Computed values

Within r²SCAN+U, Sr2FeSbO6 (space group P21/c) is found to have a root-mean-square displacement of Sr along one axis at 298 K of 0.082 angstrom, a root-mean-square displacement of Fe along one axis at 298 K of 0.062 angstrom, a root-mean-square displacement of Sb along one axis at 298 K of 0.051 angstrom and a root-mean-square displacement of O along one axis at 298 K of 0.091 angstrom.
Zr2Co (space group #140) was studied in r2SCAN, where its unscreened Drude plasma energy equals 2.65 eV, its lowest bare plasma energy over all polarisations equals 2.47 eV, its energy of the lowest plasmon mode equals 17.10 eV, its plasmonic figure of merit −ε′/ε″ at 633 nm equals 0.15, its solar absorptance of an opaque sample equals 37 % and its visible light transmittance of a 10 nm film equals 18 %.
InGaVF6 (space group #149) was studied in r²SCAN+U, where its root-mean-square displacement of In along one axis at 298 K equals 0.177 angstrom, its root-mean-square displacement of Ga along one axis at 298 K equals 0.121 angstrom, its root-mean-square displacement of V along one axis at 298 K equals 0.122 angstrom and its root-mean-square displacement of F along one axis at 298 K equals 0.151 angstrom.
Within r²SCAN+rVV10, Sr3CeS7 (space group Imm2) is found to have a ΔE(VB1–VB2) of 0.21 eV.